Simulation summary

| Crystal | Symmetry | Method | Result |
|---|---|---|---|
| Mg$_5$AgIn$_6$ | Immm, orthorhombic | r2SCAN | Ag 4d contribution to N(E$_F$) in states per eV per Ag atom 0.056; In 5s contribution to N(E$_F$) in states per eV per In atom 0.10; In 5p contribution to N(E$_F$) in states per eV per In atom 0.42 |
| Ti5Ag | Cmmm | r2SCAN | Ti 3d contribution to N(E$_F$) in states per eV per Ti atom 0.63; Ag 4d contribution to N(E$_F$) in states per eV per Ag atom 0.059 |